Simulation summary

Calculations on AgYTe2 (space group No. 113) with DFT-r2SCAN yield a calculated band-gap energy of 1.12 eV.
Calculations on Er2MgGe2 (space group P4/mbm) with DFT-PBE (remark: 4f levels left out) yield a calculated band-gap energy of 0.00 eV.
With mBJ, we obtain for lithium arsenide (space group No. 194) (+3% uniaxial strain parallel to [0001]) a calculated band-gap energy of 1.35 eV.
With DD-RSH-CAM with spin-orbit coupling, we obtain for BaZnS2 (space group No. 152) a calculated band-gap energy of 4.82 eV.
Calculations on Au3InCl6 (space group No. 148) with HSEsol yield a calculated band-gap energy of 2.73 eV.
With DD-r²SCANH, we obtain for LiSi2BO6 (space group I-4) a calculated band-gap energy of 10.71 eV.
With DFT-r2SCAN, we obtain for KLiF2 (space group P4/mmm) a calculated band-gap energy of 6.47 eV.
With DFT-PBEsol, we obtain for TiTaRhAl (space group No. 99) a calculated band-gap energy of 0.00 eV.
With DFT-HSE06, we obtain for Hg3UO6 (space group No. 148) a calculated band-gap energy of 2.88 eV.
With DFT-HSE06, we obtain for Pb4Te3Se (space group Pm-3m) a calculated band-gap energy of 0.43 eV.
Calculations on HgZn2SSe2 (space group No. 119) with PBE+D4 yield a calculated band-gap energy of 0.39 eV.
Calculations on Mn4FeCo2Pt (space group No. 129) with DFT-r2SCAN yield a calculated band-gap energy of 0.00 eV.
With DFT-HSE06, we obtain for CsIr(PO4)2 (space group No. 12) a calculated band-gap energy of 1.47 eV.
With PBE0@PBE, we obtain for sodium oxide (space group No. 225) (at 7.5 GPa) a calculated band-gap energy of 4.75 eV.
With DFT-r2SCAN, we obtain for BN (space group Fmm2) a calculated band-gap energy of 3.93 eV. In the lab, BN (adamantine) shows a band gap of 6.5 eV (300 K).
Calculations on FeCoPdNi (space group Pmmm) with LAK yield a calculated band-gap energy of 0.00 eV.